tetragonal B1 P1 Si2 (space group No. 122) | DFT (PBEsol) | unit-cell volume 241.5 Å³ | number of atoms in the cell 16
FeNiGe (space group P-62m) | DFT (r2SCAN) | unit cell volume (9 atoms) 113.1 Å³
trigonal C1 Cu2 N1 V4 (space group No. 164) | PET-OMAD-S (machine-learned potential) | conventional cell volume (Z = 1) 87.63 Å³ | volume per atom 10.95 Å³
tetragonal Cu1 F1 Sr1 Te1 (space group No. 129) | DFT (r2SCAN) | cell volume V (Z = 2) 165.8 Å³